Computed values

rev-vdW-DF2 run on tetragonal As2S2Te (I41md, #109) finished: unit cell volume (Z = 4) = 515.5 Å³
r2SCAN meta-GGA run on tetragonal Mn6GeSi (P4/mmm, #123) finished: unit cell volume (8 atoms) = 99.44 Å³
DFT-LDA run on rhombohedral Mg3HgS2Se2 (R3m, #160) finished: unit cell volume (hexagonal axes) = 580.5 Å³, number of formula units Z = 3
DFT-LDA run on hexagonal tin magnesium fluoride (SnMg2F6) (P-62m, #189) finished: unit cell volume = 116.0 Å³, number of formula units Z = 1
vdW-DF-cx run on L12 Ni3Sn (Pm-3m, #221) finished: unit cell volume (Z = 1) = 50.12 Å³
PET-OMat-S (machine-learned potential) run on orthorhombic Sn3PbSSe2Te (Pmm2, #25) finished: unit cell volume = 234.3 Å³, number of atoms in the cell = 8
HSE06 hybrid DFT run on monoclinic Cd2Sn2AsP3 (C2, #5) finished: unit cell volume = 418.9 Å³, number of formula units Z = 2
r2SCAN meta-GGA run on cubic Co24Al5 intermetallic (I-43m, #217) finished: unit cell volume = 656.0 Å³, number of atoms in the cell = 58
r²SCAN+U run on tetragonal barium chromate (I41/amd, #141) finished: unit cell volume = 424.3 Å³, number of atoms in the cell = 24
r²SCAN+U run on triclinic hafnium vanadium oxide (Hf3V4O16) (P-1, #2) finished: unit cell volume = 509.2 Å³, number of atoms in the cell = 46
r²SCAN+D4+SOC run on orthorhombic Mg2Hg2STe3 (Pmm2, #25) finished: unit cell volume = 249.6 Å³, number of atoms in the cell = 8, volume per atom = 31.20 Å³
optB86b-vdW run on tetragonal barium nickel rhodium germanide (BaNiRhGe2) (I-4m2, #119) finished: unit cell volume (Z = 2) = 205.2 Å³
HSE06 hybrid DFT run on orthorhombic hafnium zirconium vanadium nitride (Hf2ZrVN4) (Pmmm, #47) finished: unit cell volume = 89.94 Å³, number of atoms in the cell = 8, volume per atom = 11.24 Å³
SevenNet-l3i5 (machine-learned potential) run on LiCuO2 (C2/m) finished: unit cell volume = 78.21 Å³, number of formula units Z = 2
r²SCAN+U run on monoclinic sodium nickel manganese oxide (Na2NiMnO4) (P2/c, #13) finished: unit cell volume = 161.0 Å³, number of formula units Z = 2
r²SCAN+U run on orthorhombic Mg2(BO3)F (Pna21, #33) finished: unit cell volume = 268.0 Å³, number of atoms in the cell = 28
revPBE+D3 run on cubic elpasolite Cs2KMnF6 finished: unit cell volume = 790.4 Å³, number of formula units Z = 4
PET-OMat-S (machine-learned potential) run on orthorhombic tungsten boride (W2B3) (Imm2, #44) finished: unit cell volume (Z = 2) = 98.31 Å³
r2SCAN meta-GGA run on BaSrPd2Ag (C2) finished: unit cell volume = 256.7 Å³, number of formula units Z = 2
r²SCAN+rVV10 run on orthorhombic sodium lithium palladium oxide (NaLiPdO2) (Imm2, #44) finished: unit cell volume = 120.2 Å³, number of atoms in the cell = 10, volume per atom = 12.02 Å³
DFT (PBEsol) run on L12 PtNi3 (Pm-3m) finished: unit cell volume (Z = 1) = 46.65 Å³
r2SCAN meta-GGA run on triclinic platinum rhodium fluoride (PtRhF6) (P-1, #2) finished: unit cell volume = 99.44 Å³, number of atoms in the cell = 8
PET-OMat-S (machine-learned potential) run on orthorhombic Zr3Ga3Al2 intermetallic (Pmmm, #47) finished: unit cell volume (Z = 1) = 147.6 Å³
r²SCAN+rVV10 run on rhombohedral magnesium nickel iron oxide (MgNiFe2O6) (R-3, #148) finished: unit cell volume (hexagonal axes, 60 atoms) = 573.6 Å³
HSE06 hybrid DFT run on tetragonal calcium cobalt fluoride (CaCo7F16) (I422, #97) finished: unit cell volume (Z = 2) = 528.5 Å³, volume per atom = 11.01 Å³
r2SCAN meta-GGA run on monoclinic Sc3Mg2Ga4 intermetallic (C2/m, #12) finished: unit cell volume (18 atoms) = 340.4 Å³
DFT (PBEsol) run on trigonal Cs2PtTeO6 (P-3m1, #164) finished: unit cell volume = 192.0 Å³, number of atoms in the cell = 10, volume per atom = 19.20 Å³
DFT (PBEsol) run on orthorhombic indium aluminum antimonide (InAlSb2) (C222, #21) finished: unit cell volume = 198.9 Å³, number of atoms in the cell = 8
rev-vdW-DF2 run on Sc2AlGa (P4/mmm) finished: unit cell volume = 75.05 Å³, number of formula units Z = 1, volume per atom = 18.76 Å³
r2SCAN meta-GGA run on monoclinic zirconium dioxide (P21/c, #14) finished: unit cell volume (Z = 4) = 141.6 Å³, volume per atom = 11.80 Å³
r²SCAN+rVV10 run on monoclinic SrGa2Bi2 intermetallic (P2/m, #10) finished: unit cell volume (Z = 4) = 619.4 Å³
PBE+D3(BJ) run on monoclinic niobium tungsten molybdenum sulfide (NbWMoS6) (Cm, #8) finished: unit cell volume = 314.9 Å³, number of formula units Z = 2, volume per atom = 17.49 Å³